First-principles data

When MgLuAlO4 (space group Imma, No. 74) is calculated with PBEsol, the unit cell volume is 322.1 Å³, the number of atoms in the cell is 28 and the volume per atom is 11.50 Å³.

When ordered LaIn0.5Ga0.5 (space group P4/mmm, No. 123) is calculated with PBEsol, the unit cell volume is 110.0 Å³ and the number of atoms in the cell is 4.

When ZnNi2O4 (space group Fd-3m, No. 227) is calculated with PBEsol, the cell volume V is 542.9 Å³, the number of formula units Z is 8 and the volume per atom is 9.695 Å³.

We ran r2SCAN+D3(BJ) on BiAsTe3 (space group R3m, No. 160) and found that its cell volume V (hexagonal axes) is 469.8 Å³ and its number of atoms in the cell is 15.